zinc blende ZnSe (space group F-43m, No. 216), migration of the gallium interstitial, charge state +3 | r2SCAN meta-GGA | migration barrier for 3D diffusion 1.90 eV